Calculated properties

According to r²SCAN+U, Li3CoFeO5 in C2/m has an effective mass of electrons of 4.40 m_0.
At the HISS level, ScOCl in Pmmn (remark: doubtful) shows an effective mass of electrons of 1.19 m_0.
At the r²SCAN+rVV10 level, Li2SnGeSe4 in Cm shows an effective mass of electrons of 0.47 m_0.
At the DFT (r2SCAN) level, Li3Al(BO3)2 in P-1 shows an effective mass of electrons of 0.62 m_0.
According to r²SCAN+rVV10, C16H24MnN6O10S4 in P-1 has an effective mass of electrons of 17.00 m_0.
According to hybrid DFT (HSE06), LiCa2AgCl6 in R3 (ε_biax = +2% in the (0001) plane, all other strains zero) has an effective mass of electrons of 0.49 m_0.
According to DFT (r2SCAN), Na2PdS2 in Immm has an effective mass of electrons of 0.45 m_0.
According to DFT (r2SCAN), LiAg2PSe4 in I-4 has an effective mass of electrons of 0.24 m_0.
At the SCAN+rVV10 level, Hg2Mg3S4Se in R3m (+4.5% [11-20]/[0001] shear strain) shows an effective mass of electrons of 0.14 m_0.
At the r²SCAN+U level, KFeCr2O7(O2) in P21/m shows an effective mass of electrons of 1.80 m_0.
According to DFT (r2SCAN), Rb2Sr(SeO3)2 in R-3m has an effective mass of electrons of 2.00 m_0.
At the r²SCAN+U+rVV10 level, Cs3FeCl5 in I4/mcm shows an effective mass of electrons of 34.00 m_0.